We ran r2SCAN+U on CaEu2Cu2O6 (C2/c) and found that its reflectivity (450 nm) is 17 %, its reflectivity (550 nm) is 14 %, its reflectivity (633 nm) is 13 % and its reflectivity (650 nm) is 12 %.
When orthorhombic Nb2AuB2 (No. 65) is calculated with DFT-r2SCAN, the reflectivity (450 nm) is 45 %, the reflectivity (550 nm) is 48 %, the reflectivity (633 nm) is 51 % and the reflectivity (650 nm) is 51 %.
We ran DFT-r2SCAN on orthorhombic CaYPd2Al4 (No. 38) and found that its reflectivity (450 nm) is 54 %, its reflectivity (550 nm) is 52 %, its reflectivity (633 nm) is 55 % and its reflectivity (650 nm) is 54 %.
We ran DFT-r2SCAN on cubic Sc6Ga2C (No. 225) and found that its reflectivity (450 nm) is 40 %, its reflectivity (550 nm) is 44 %, its reflectivity (633 nm) is 55 % and its reflectivity (650 nm) is 56 %.
When IrPt7 (Fm-3m) is calculated with DFT-r2SCAN, the reflectivity (450 nm) is 74 %, the reflectivity (550 nm) is 78 %, the reflectivity (633 nm) is 79 % and the reflectivity (650 nm) is 80 %.
When hexagonal InGa4Sn (No. 191) is calculated with DFT-r2SCAN, the reflectivity (450 nm) is 81 %, the reflectivity (550 nm) is 78 %, the reflectivity (633 nm) is 74 % and the reflectivity (650 nm) is 73 %.
When tetragonal SrCa4Pd5 (No. 123) is calculated with DFT-r2SCAN, the reflectivity (450 nm) is 47 %, the reflectivity (550 nm) is 66 %, the reflectivity (633 nm) is 72 % and the reflectivity (650 nm) is 73 %.
When orthorhombic La5PtSb2 (No. 55) is calculated with r2SCAN+rVV10, the reflectivity (450 nm) is 36 %, the reflectivity (550 nm) is 40 %, the reflectivity (633 nm) is 45 % and the reflectivity (650 nm) is 45 %.
When hexagonal ZnZr4N3 (No. 194) is calculated with DFT-r2SCAN, the reflectivity (450 nm) is 57 %, the reflectivity (550 nm) is 59 %, the reflectivity (633 nm) is 58 % and the reflectivity (650 nm) is 58 %.
We ran DFT-r2SCAN on Sc6PtSe2 (P-62m) and found that its reflectivity (450 nm) is 36 %, its reflectivity (550 nm) is 54 %, its reflectivity (633 nm) is 58 % and its reflectivity (650 nm) is 59 %.
When SrIr4Bi12 (Im-3) is calculated with r2SCAN+rVV10, the reflectivity (450 nm) is 59 %, the reflectivity (550 nm) is 58 %, the reflectivity (633 nm) is 59 % and the reflectivity (650 nm) is 59 %.
When monoclinic Cu5Sn (No. 5) is calculated with DFT-r2SCAN, the reflectivity (450 nm) is 55 %, the reflectivity (550 nm) is 60 %, the reflectivity (633 nm) is 76 % and the reflectivity (650 nm) is 78 %.
We ran DFT-r2SCAN on orthorhombic Ca2ZnSi3 (No. 44) and found that its reflectivity (450 nm) is 41 %, its reflectivity (550 nm) is 37 %, its reflectivity (633 nm) is 39 % and its reflectivity (650 nm) is 39 %.
When monoclinic Sc6SeS5 (No. 12) is calculated with DFT-r2SCAN, the reflectivity (450 nm) is 24 %, the reflectivity (550 nm) is 62 %, the reflectivity (633 nm) is 72 % and the reflectivity (650 nm) is 73 %.
When MgRhPdSb (F-43m) is calculated with DFT-r2SCAN, the reflectivity (450 nm) is 44 %, the reflectivity (550 nm) is 38 %, the reflectivity (633 nm) is 31 % and the reflectivity (650 nm) is 32 %.
We ran r2SCAN+rVV10 on orthorhombic Sc3Sb2Te (No. 71) and found that its reflectivity (450 nm) is 41 %, its reflectivity (550 nm) is 38 %, its reflectivity (633 nm) is 37 % and its reflectivity (650 nm) is 36 %.